Calculated properties

TM run on CsRbHgTe (P4/nmm) finished: energy relative to the F-43m order = -11.73 meV/atom